ZnSbF₇ in Imma / r2SCAN+rVV10 / unit cell volume: 529.6 Å³ / number of formula units Z: 4
Cd₆S₃TeSe₂ in P31m / CHGNet 0.3.0 (machine-learned potential) / unit cell volume (Z = 1): 347.0 Å³
Nb₄Ta₄SiGe₃ in Amm2 / GGA-PBEsol / unit cell volume: 403.3 Å³ / number of formula units Z: 2 / volume per atom: 16.81 Å³
YPd2B2C in I4/mmm / r²SCAN / unit cell volume (12 atoms): 151.9 Å³